{"compound": "HfMoAl", "space_group": "Amm2", "method": "DFT-r2SCAN", "energy of formation [eV per atom]": -0.4}
{"compound": "t-lithium iron(III) oxide", "space_group": "Pna21", "experimental value": "LiFeO2 (cubic, Fm-3m): formation enthalpy -769 kJ/mol (298 K)", "method": "r2SCAN+U", "energy of formation [eV per atom]": -1.9}
{"compound": "Ni5As5Te3", "space_group": "C2/m", "method": "DFT-r2SCAN", "energy of formation [eV per atom]": -0.2}
{"compound": "CsCu3SSe", "space_group": "P3m1", "method": "DFT-r2SCAN", "energy of formation [eV per atom]": -0.6}
{"compound": "PbCuCo2F8", "space_group": "Cmmm", "method": "r2SCAN+U", "energy of formation [eV per atom]": -2.2}
{"compound": "(NO2)2Zr4(NO3)(PO4)2(OH)F10", "space_group": "P1", "method": "DFT-r2SCAN", "energy of formation [eV per atom]": -2.4}
{"compound": "Hf5Nb3", "space_group": "C2/m", "method": "DFT-r2SCAN", "energy of formation [eV per atom]": 0.0}
{"compound": "MgNi2RhB", "space_group": "P4/mmm", "method": "DFT-r2SCAN", "energy of formation [eV per atom]": -0.4}